DFT results

TiWO5 (P-1) by r2SCAN+rVV10 -> cell volume per atom 12.5 Å³/atom
LiTeO2Br (P21/m) by r2SCAN with spin–orbit coupling -> spin splitting of the valence band 0.00 meV, k-linear spin-splitting coefficient of the valence band 0.00 eV Å, spin splitting of the conduction band 0.00 meV, conduction-band spin-splitting coefficient α 0.00 eV Å
As4Se3 (Pnma) by HSE06+D3 -> calculated energy band gap 1.74 eV
KOH (Cmc21) by r2SCAN shifted to the HSE06 gap -> long-wavelength refractive index 1.53, ε_∞ 2.35, refractive index n (λ = 589 nm) 1.55, birefringence in the long-wavelength limit 0.024, double refraction for 589 nm light 0.023, Abbe number (ν_d) 56; vs experiment: KOH (P21/m): refractive index 1.486 (at 589 nm, least principal value)
ZnTiNb2O8 (P2) by r²SCAN -> effective electron mass at 6° to the a* axis 1.4 m0, electron mass 6° off the c-axis 9.2 m0, m_e* along b 31 m0
Ba3AlF9 (Pnma) by r²SCAN -> Ba RMS displacement per axis at 0 K 0.039 Å, Al RMS displacement per axis at 0 K 0.046 Å, F RMS displacement per axis at 0 K 0.069 Å
Mg2MnGaN4 (Pmn21) by r²SCAN -> Curie point T_c 12 K, mean-field critical temperature 19 K, Curie–Weiss θ 19 K, width of the magnon spectrum 13 meV, spin wave stiffness D 12 meV Å², micromagnetic exchange stiffness 0.10 pJ/m
K6Si2O7 (P21/c), Cl_O center, site 4e at 0.43 0.66 0.63 by r2SCAN with HSE06 band edges -> no-phonon line energy for hole trapping by the defect in charge state 0 4.09 eV, reorganisation energy λ for hole capture by a centre of charge 0 2.59 eV, mean phonon energy E_ph for capture of a hole by the 0 charge state 50 meV, HR factor S, lower limit (h⁺ capture, charge state 0) 52.0, classical nonradiative hole-trapping barrier (defect charge 0 before capture) 0.22 eV, vertical emission energy for radiative hole capture by the 0 state 1.50 eV